Calculated properties

[r2SCAN+rVV10] triclinic CsTa₈Te₁₂ (space group P-1, no. 2): conventional cell volume (21 atoms) = 743.0 Å³
[DFT-PBEsol] trigonal O₆PPdSr (space group P312, no. 149): cell volume (9 atoms) = 110.9 Å³
[DFT (r2SCAN)] monoclinic AsGa₃S₃ (space group Cm, no. 8): volume of the unit cell = 316.1 Å³, number of formula units Z = 2
[rVV10] rhombohedral NiSSe (space group R-3m, no. 166): volume of the unit cell (hexagonal axes) = 321.8 Å³, number of atoms in the cell = 18
[r2SCAN+rVV10] triclinic InK₁₁O₁₆P₄ (space group P1, no. 1): unit cell volume = 521.0 Å³, number of atoms in the cell = 32
[DFT (r2SCAN)] V2RuAg (space group P4/nmm): unit cell volume = 115.3 Å³, number of formula units Z = 2
[DFT-PBE] triclinic Cs₄LiNa₃O₈Si₂ (space group P1, no. 1): unit cell volume = 328.6 Å³, number of formula units Z = 1, volume per atom = 18.25 Å³
[r2SCAN+D3(BJ)-ATM] YCuS2 (space group P212121): unit cell volume = 316.0 Å³, number of atoms in the cell = 16
[DFT-PBE] rhombohedral selenium (space group R-3m, no. 166): unit cell volume (hexagonal axes) = 1009 Å³, number of atoms in the cell = 39, volume per atom = 25.88 Å³
[DFT (r2SCAN)] trigonal Fe₅Si (space group P-3m1, no. 164): cell volume V (6 atoms) = 68.76 Å³
[SCAN] 211 MAX phase AlCTi₂: conventional cell volume = 110.2 Å³, number of atoms in the cell = 8
[r2SCAN+rVV10] cubic BiRu₄Sc₃ (space group Im-3m, no. 229): cell volume (16 atoms) = 262.6 Å³
[DFT-PBE] rhombohedral Al₂BiLaO₆ (space group R32, no. 155): unit-cell volume (hexagonal axes) = 335.3 Å³, number of atoms in the cell = 30
[DFT (r2SCAN)] CdAs2PbO6 (space group R3): unit-cell volume (hexagonal axes) = 506.6 Å³, number of formula units Z = 3
[DFT (r2SCAN)] monoclinic Cu₂Se₄SnTl₂ (space group C2/m, no. 12): volume of the conventional unit cell (Z = 2) = 435.8 Å³
[DFT (r2SCAN)] monoclinic Cu₂HgSeSnTe₃ (space group Cm, no. 8): volume of the conventional unit cell = 461.1 Å³, number of formula units Z = 2